We ran DFT-r2SCAN on SrPtZn2Ge (Imm2) and found that its density of states at the Fermi energy including spin-orbit interaction is 0.47 per eV per atom.
When PdAgAuIn (F-43m) is calculated with DFT-r2SCAN, the plasma energy ħω_p is 8.29 eV, the RMS Fermi velocity is 12.2 ×10⁵ m/s and the interconnect figure of merit ρλ is 8.73 ×10⁻¹⁶ Ω m².
When ordered Ba0.5Sr0.5RuSi (P4mm) is calculated with r²SCAN+rVV10, the average Bader volume per Ba atom is 35.5 Å3, the average Bader volume per Sr atom is 29.5 Å3, the average Bader volume per Ru atom is 20.7 Å3 and the average Bader volume per Si atom is 27.2 Å3.
When Sr4Ti3IrO12 (P4/m) is calculated with DFT-r2SCAN, the energy above the hull (EAH) is 0.0 meV/atom, the cohesion energy is 6.18 eV atom⁻¹, the mass per unit volume is 6.09 g/cm³ and the formation energy E_f calculated with spin–orbit coupling (SOC) is -3.064 eV atom⁻¹.
We ran DFT-r2SCAN on Sc4TiN5 (I4/mmm) and found that its net spin moment is 0.0 Bohr magnetons per atom.
We ran r²SCAN+rVV10 on Ba2SrBi2 (P-3m1) (at 300 K) and found that its lattice thermal conductivity is 0.91 W/mK, its lattice thermal conductivity without isotope scattering is 0.92 W/mK, its κL at 100 nm grain size is 0.67 W/mK, its thermal diffusivity due to phonons is 0.98 mm²/s, its constant-volume heat capacity is 0.93 MJ/(m³ K) and its heat-capacity-weighted anharmonic phonon linewidth as a percentage of frequency is 3.2.
When negative charge carriers (e⁻) in SrSiF6 (R-3m) is calculated with HSE06 with spin–orbit coupling, the maximum power factor per unit relaxation time (PF/τ) at 300 K is 3.0 ×10¹⁰ W/(m K² s), the maximum power factor per unit relaxation time (PF/τ) at 600 K is 8.3 ×10¹⁰ W/(m K² s) and the maximum power factor per unit relaxation time (PF/τ) at 900 K is 15 ×10¹⁰ W/(m K² s).
We ran DFT-r2SCAN on CdRuPdIn (F-43m) (cell parameters taken from MgRuPdIn) and found that its lowest ω_opt(Γ) (< 0 if imaginary) is 161.7 1/cm.
We ran r²SCAN+D3(BJ)-ATM on a neutral Mo vacancy (next to 6 Ge and 4 Si) in WMo2Ge3Si3 (Cm) (27-atom cell, chemical potentials of the pure elements) and found that its E_form is 3.1 eV.
When Hf6Co16Ge7 (Fm-3m) is calculated with DFT-r2SCAN, the formation energy is -0.4 eV atom⁻¹.
When Fe3Ge (Pmmn) is calculated with DFT-r2SCAN, the Fe-3d N(EF) per eV per Fe atom is 0.47, the Ge-4s N(EF) per eV per Ge atom is 0.051 and the Ge-4p N(EF) per eV per Ge atom is 0.25.
When a random alloy of Sc1.5Lu0.5O3 (Ia-3) is calculated with DFT-HSE06, the calculated band gap with SOC is 5.55 eV.